First-principles data

We ran MACE-MPA-0 (machine-learned potential) on trigonal Ag-Cu-Au compound AgCu2Au [P3m1] and found that its cell volume is 61.30 Å³ and its number of atoms in the cell is 4.
We ran rigid-ion Morse (force field) on spinel Mg2SiO4 and found that its cell volume is 542.0 Å³ and its number of formula units Z is 8.
We ran HSE12 on SrAg4 [I4/mmm] and found that its cell volume (10 atoms) is 230.9 Å³ and its volume per atom is 23.09 Å³.
When RbSrCuF6 [Imma] is calculated with DFT-r2SCAN, the cell volume is 582.5 Å³, the number of formula units Z is 4 and the volume per atom is 16.18 Å³.
When trigonal HgZn3Se2Te2 [P3m1] is calculated with DFT-r2SCAN, the cell volume is 217.8 Å³ and the number of atoms in the cell is 8.
When HfCoSn [P-62m] is calculated with DFT-r2SCAN, the cell volume is 155.1 Å³ and the number of atoms in the cell is 9.
We ran r²SCAN+U on monoclinic CeAsO3 [P21/m] and found that its cell volume is 138.6 Å³ and its number of formula units Z is 2.
When trigonal Zr2S2SeTe [P3m1] is calculated with rev-vdW-DF2, the cell volume is 151.9 Å³, the number of formula units Z is 1 and the volume per atom is 25.32 Å³.